DFT results

## Y2Th in R-3m, No. 166
r²SCAN results
ratio of absorption cross-section to particle volume for a small sphere suspended in water at wavelengths of 400 to 700 nm: 12 μm²/μm³
ratio of absorption cross-section to particle volume for a small sphere suspended in water at wavelengths of 700 to 1350 nm: 4.6 μm²/μm³

## Fe5ZnGa2 in I4/mmm
r²SCAN results
ratio of absorption cross-section to particle volume for a small sphere suspended in water at wavelengths of 400 to 700 nm: 19 μm²/μm³
ratio of absorption cross-section to particle volume for a small sphere suspended in water at wavelengths of 700 to 1350 nm: 4.9 μm²/μm³

## NiRhPt2 in P4/mmm, No. 123
r²SCAN results
ratio of absorption cross-section to particle volume for a small sphere suspended in water at wavelengths of 400 to 700 nm: 11 μm²/μm³
ratio of absorption cross-section to particle volume for a small sphere suspended in water at wavelengths of 700 to 1350 nm: 2.7 μm²/μm³

## ScZrSnC in P-3m1, No. 164
r²SCAN results
ratio of absorption cross-section to particle volume for a small sphere suspended in water at wavelengths of 400 to 700 nm: 15 μm²/μm³
ratio of absorption cross-section to particle volume for a small sphere suspended in water at wavelengths of 700 to 1350 nm: 5.0 μm²/μm³

## PdAu2Zn2 in R-3m, No. 166
r²SCAN results
ratio of absorption cross-section to particle volume for a small sphere suspended in water at wavelengths of 400 to 700 nm: 26 μm²/μm³
ratio of absorption cross-section to particle volume for a small sphere suspended in water at wavelengths of 700 to 1350 nm: 3.0 μm²/μm³

## Sr2Zn3Ga5 in Ibam
r²SCAN results
ratio of absorption cross-section to particle volume for a small sphere suspended in water at wavelengths of 400 to 700 nm: 14 μm²/μm³
ratio of absorption cross-section to particle volume for a small sphere suspended in water at wavelengths of 700 to 1350 nm: 6.8 μm²/μm³

## LuNiAl in P-62m, No. 189
r²SCAN results
ratio of absorption cross-section to particle volume for a small sphere suspended in water at wavelengths of 400 to 700 nm: 15 μm²/μm³
ratio of absorption cross-section to particle volume for a small sphere suspended in water at wavelengths of 700 to 1350 nm: 7.0 μm²/μm³

## CuMnSe2 in P-4m2, No. 115
r²SCAN results
ratio of absorption cross-section to particle volume for a small sphere suspended in water at wavelengths of 400 to 700 nm: 8.0 μm²/μm³
ratio of absorption cross-section to particle volume for a small sphere suspended in water at wavelengths of 700 to 1350 nm: 29 μm²/μm³

## LaRuGeO in P4/nmm, No. 129
r2SCAN+rVV10 results
ratio of absorption cross-section to particle volume for a small sphere suspended in water at wavelengths of 400 to 700 nm: 13 μm²/μm³
ratio of absorption cross-section to particle volume for a small sphere suspended in water at wavelengths of 700 to 1350 nm: 10 μm²/μm³

## Ta2Nb10RhAu3 in Pmmm, No. 47
r²SCAN results
ratio of absorption cross-section to particle volume for a small sphere suspended in water at wavelengths of 400 to 700 nm: 10 μm²/μm³
ratio of absorption cross-section to particle volume for a small sphere suspended in water at wavelengths of 700 to 1350 nm: 3.1 μm²/μm³

## CrCoRuGa in F-43m, No. 216
r²SCAN results
ratio of absorption cross-section to particle volume for a small sphere suspended in water at wavelengths of 400 to 700 nm: 8.8 μm²/μm³
ratio of absorption cross-section to particle volume for a small sphere suspended in water at wavelengths of 700 to 1350 nm: 2.7 μm²/μm³

## La8GeBi3Te4 in R-3m
r2SCAN+rVV10 results
ratio of absorption cross-section to particle volume for a small sphere suspended in water at wavelengths of 400 to 700 nm: 11 μm²/μm³
ratio of absorption cross-section to particle volume for a small sphere suspended in water at wavelengths of 700 to 1350 nm: 7.3 μm²/μm³